DFT results

Task: estimate the DFT-r2SCAN result for Rh₄H₃ in Fd3̄m.
Answer: unit cell volume 514.1 Å³, number of atoms in the cell 56 and volume per atom 9.180 Å³